Simulation summary

GaYO₃ (#167) by SevenNet-l3i5 (machine-learned potential) -> cell volume (hexagonal axes, Z = 6) 341.7 Å³